First-principles data

orthorhombic RhSi by DFT-r2SCAN -> cell volume V 109.2 Å³, number of formula units Z 4
Ba4SrB3N6 in Im-3m by DFT-r2SCAN -> cell volume V (Z = 2) 512.7 Å³, volume per atom 18.31 Å³
demicheleite-(I) (BiSI) in Pnma by rev-vdW-DF2 -> cell volume V (Z = 4) 369.7 Å³
monoclinic NiPtFe₂ in C2/m by PET-OMat-S (machine-learned potential) -> cell volume V (Z = 2) 101.5 Å³
BiSb3Ge2O10 in P1 by MACE-MPA-0+D3(BJ) (machine-learned potential) -> cell volume V 237.3 Å³, number of formula units Z 1
trigonal InTe in P3̄m1 by r2SCAN+D3(BJ) -> cell volume V (Z = 2) 143.7 Å³
monoclinic Au₂Pd in C2/m by vdW-DF3-opt1 -> cell volume V (Z = 4) 196.7 Å³
CoCu2Al in P4mm by DFT-PBE -> cell volume V (Z = 1) 48.20 Å³
tetragonal CuCo₃Si₈ in P4/mmm by DFT-r2SCAN -> cell volume V 154.0 Å³, number of atoms in the cell 12, volume per atom 12.83 Å³
tetragonal SnHfSr₂O₆ in I4/m by optB88-vdW -> cell volume V 277.1 Å³, number of formula units Z 2
KNa3WO5 in C2/m by DFT-r2SCAN -> cell volume V 584.8 Å³, number of atoms in the cell 40
hexagonal Cu₂La₂I in P6̄m2 by DFT-r2SCAN -> cell volume V (Z = 1) 138.3 Å³
hexagonal Zn₅Li₄Si₃ in P6̄m2 by DFT-PBEsol -> cell volume V 174.5 Å³, number of atoms in the cell 12, volume per atom 14.54 Å³
orthorhombic Hg₂Mg₂CsAs₃ in Pmmm by DFT-r2SCAN -> cell volume V (8 atoms) 219.4 Å³, volume per atom 27.42 Å³
cubic Sn₂Ru₈Ti₃Hf₃ in Pm3̄m by r2SCAN+rVV10 -> cell volume V 249.9 Å³, number of formula units Z 1
Tl2WO6 in P2/c by DFT-HSE06 -> cell volume V 474.8 Å³, number of formula units Z 4